First-principles data

CuPd(110) on top of NbB(111) (CrB structure) by r2SCAN+rVV10 => work of separation 3.97 J/m2, adhesion energy Wad (capped at twice the metal's surface energy) 3.90 J/m2, θc 0 deg, vertical distance across the interface 1.80 Å
trigonal O6 Si2 Ti1 [P-31m, No. 162] by GGA-PBEsol (remark: without LO-TO splitting) => highest Γ-point phonon frequency 805 cm-1
Ca3RhN3 [Cmcm] by r²SCAN => compression modulus 96 GPa
GeTa2O6 [Cc], Ta on Ge's site by r2SCAN with HSE06 band edges => no. of unpaired electrons for defect charge +3 0.00, no. of unpaired electrons for defect charge +2 1, no. of unpaired electrons for defect charge 0 1, no. of unpaired electrons for defect charge -1 0.00